When Na4 Pm3 Pu1 S8 (space group R-3m) is calculated with r2SCAN, the formation energy is -2.06 eV/atom.
We ran PET-OMat-S (machine-learned potential) on ZrCo2Zn (space group Fm-3m) and found that its formation energy is -0.28 eV/atom.
We ran PET-MAD-S 1.6+D3(BJ) (machine-learned potential) on Ca1 Mg1 Ra2 Se4 (space group P2/m) and found that its formation energy is -1.97 eV/atom.
We ran LDA on N2 W3 (space group R-3c) and found that its formation energy is -0.36 eV/atom.
When Cd2 Cs2 Te3 (space group P2_12_12_1) is calculated with r2SCAN+rVV10, the formation energy is -0.89 eV/atom.
We ran r2SCAN on Ce1 Ge1 O1 Zn1 (space group P4/nmm) and found that its formation energy is -1.77 eV/atom.
When In2 Pd4 Sc1 Zn1 (space group Immm) is calculated with MACE-MPA-0 (machine-learned potential) (remark: doubtful: it relaxed to a cell whose proportions differ from the given one's by over 8%), the formation energy is -0.64 eV/atom.
When Be1 Pb1 S4 Zn2 (space group I-42m) is calculated with SCAN (remark: doubtful: it includes the strain energy of another functional's geometry), the formation energy is -0.82 eV/atom.